Calculated properties

r2SCAN run on Zr₂Pt₉Bi in P4/mmm finished: plasma frequency = 2.25 eV, rms Fermi velocity = 3.26 ×10⁵ m/s, resistivity times mean free path = 34.2 ×10⁻¹⁶ Ω m², lowest plasma frequency = 1.57 eV, highest plasma frequency = 2.52 eV, resistivity times mean free path along best axis = 27.0 ×10⁻¹⁶ Ω m²